Simulation summary

1. MoNi12Ge3 (P4/mmm, no. 123): r2SCAN interband part of Im ε(ω) at a photon energy of 3 eV 14, interband part of Im ε(ω) at a photon energy of 5 eV 8.5
2. ScTa3C4 (Cmmm): r2SCAN interband part of Im ε(ω) at a photon energy of 3 eV 11, interband part of Im ε(ω) at a photon energy of 5 eV 13
3. NiAs-type CuSn (P63/mmc): r2SCAN interband part of Im ε(ω) at a photon energy of 3 eV 6.9, interband part of Im ε(ω) at a photon energy of 5 eV 4.5
4. Ni8P2S (C2/m, no. 12): r2SCAN interband part of Im ε(ω) at a photon energy of 3 eV 11, interband part of Im ε(ω) at a photon energy of 5 eV 6.1
5. Ni5Al2 (Cccm): r2SCAN interband part of Im ε(ω) at a photon energy of 3 eV 9.3, interband part of Im ε(ω) at a photon energy of 5 eV 10
6. ZrNbCu2Ge4 (P4mm, no. 99): r2SCAN interband part of Im ε(ω) at a photon energy of 3 eV 18, interband part of Im ε(ω) at a photon energy of 5 eV 13
7. VFeRu2 (Fm-3m, no. 225): r2SCAN interband part of Im ε(ω) at a photon energy of 0.5 eV 28, interband part of Im ε(ω) at a photon energy of 0.75 eV 31, interband part of Im ε(ω) at a photon energy of 1 eV 39, interband part of Im ε(ω) at a photon energy of 1.25 eV 68, interband part of Im ε(ω) at a photon energy of 1.5 eV 44, interband part of Im ε(ω) at a photon energy of 2 eV 43
8. UNTe (P4/nmm, no. 129): r2SCAN interband part of Im ε(ω) at a photon energy of 3 eV 10, interband part of Im ε(ω) at a photon energy of 5 eV 4.7
9. Sc3IrZn3Ge2 (P-62m, no. 189): r2SCAN interband part of Im ε(ω) at a photon energy of 3 eV 17, interband part of Im ε(ω) at a photon energy of 5 eV 8.6
10. La3Mg2Pd2Si4 (Immm, no. 71): r2SCAN interband part of Im ε(ω) at a photon energy of 0.5 eV 32, interband part of Im ε(ω) at a photon energy of 0.75 eV 33, interband part of Im ε(ω) at a photon energy of 1 eV 23, interband part of Im ε(ω) at a photon energy of 1.25 eV 21, interband part of Im ε(ω) at a photon energy of 1.5 eV 21, interband part of Im ε(ω) at a photon energy of 2 eV 19
11. Cu8Ge2As (Immm, no. 71): r2SCAN interband part of Im ε(ω) at a photon energy of 0.5 eV 71, interband part of Im ε(ω) at a photon energy of 0.75 eV 46, interband part of Im ε(ω) at a photon energy of 1 eV 24, interband part of Im ε(ω) at a photon energy of 1.25 eV 16, interband part of Im ε(ω) at a photon energy of 1.5 eV 11, interband part of Im ε(ω) at a photon energy of 2 eV 8.9
12. MgNbGe (P4/nmm, no. 129): r2SCAN interband part of Im ε(ω) at a photon energy of 0.5 eV 14, interband part of Im ε(ω) at a photon energy of 0.75 eV 11, interband part of Im ε(ω) at a photon energy of 1 eV 9.1, interband part of Im ε(ω) at a photon energy of 1.25 eV 8.5, interband part of Im ε(ω) at a photon energy of 1.5 eV 9.1, interband part of Im ε(ω) at a photon energy of 2 eV 17